Computed values

Compound	Space group	Method	Result
Rb2InBr4Cl	I4mm	PET-OMat-S (machine-learned potential)	unit cell volume 642.7 Å³; number of atoms in the cell 16; volume per atom 40.17 Å³
Heusler Ni2MnGe	Fm-3m	PW91	unit cell volume 195.9 Å³; number of atoms in the cell 16